{"compound": "Rb2ScF5", "space_group": "C2/m, monoclinic", "method": "r2SCAN", "E_f [eV/atom]": -3.7}
{"compound": "SrSi(BO3)2", "space_group": "R-3, rhombohedral", "method": "r2SCAN", "E_f [eV/atom]": -2.9}
{"compound": "B1 lithium hydride", "experiment": "formation enthalpy -90 kJ/mol (cubic)", "method": "rVV10", "E_f [eV/atom]": -0.5}
{"compound": "BaNb3O8", "space_group": "P2_1/m, monoclinic", "method": "BEEF-vdW", "remark": "doubtful: it includes the strain energy of another functional's geometry", "E_f [eV/atom]": -2.8}
{"compound": "Pt6AlGa", "space_group": "R-3m", "system": "2 + 2 superlattice", "method": "optPBE-vdW", "remark": "doubtful: it includes the strain energy of another functional's geometry", "E_f [eV/atom]": -0.5}
{"compound": "Zn2SnGeAs4", "space_group": "Pc, monoclinic", "system": "2 + 2 superlattice", "method": "PET-OMAD-S (machine-learned potential)", "remark": "doubtful: a label or description may not fit the structure that was computed", "E_f [eV/atom]": -0.1}
{"compound": "VWMoMn", "space_group": "P42/mmc", "method": "PBEsol", "E_f [eV/atom]": -0.1}
{"compound": "C4MnNO5", "space_group": "C2/c", "method": "rVV10", "E_f [eV/atom]": -0.8}